First-principles data

Task: estimate the HSEsol result for NbInSr2O6 in P2_1/c.
Answer: conventional cell volume (Z = 2) 260.4 Å³

Q: What does optB88-vdW give for beta-ZrNCl?
A: The conventional cell volume (hexagonal axes, 18 atoms) is 312.5 Å³.

Q: What does MACE-MPA-0 (machine-learned potential) give for HfZrTi2N4 in Cmme?
A: The conventional cell volume is 347.8 Å³ and the number of formula units Z is 4.

Q: What does PBEsol give for VTi2C2Si in P-6m2?
A: The conventional cell volume (Z = 2) is 134.3 Å³.

Task: estimate the r²SCAN result for LaRhO3 in Pnma.
Answer: conventional cell volume 250.6 Å³ and number of atoms in the cell 20

Task: estimate the r²SCAN result for Cu4BiNa2O8 in P2_1/m.
Answer: conventional cell volume (Z = 2) 372.0 Å³ and volume per atom 12.40 Å³

Q: What does LDA give for Co3N in P6_322?
A: The conventional cell volume (Z = 2) is 71.50 Å³.

Q: What does OFR2 give for AlScYAg in F-43m?
A: The conventional cell volume is 344.4 Å³, the number of formula units Z is 4 and the volume per atom is 21.53 Å³.